Calculations on HfTaW2 in R3m with the RPA on the bulk modulus (on r²SCAN's orbitals) yield a bulk modulus by the RPA of 221 GPa.